Simulation summary

Rb2Mn(SO4)F3 (space group P21/c) was studied in r2SCAN+U, where its mean field temperature equals 25 K, its Curie Weiss temperature equals -25 K, its magnon bandwidth equals 3.3 meV and its fastest magnon speed equals 1.8 km/s.